DFT results

Ti3GeO8 (C222); DFT (r2SCAN); net magnetic moment: 0.00 μB per formula unit
Cu4O5 (C2/c, no. 15); DFT (r2SCAN); net magnetic moment: 0.00 μB per formula unit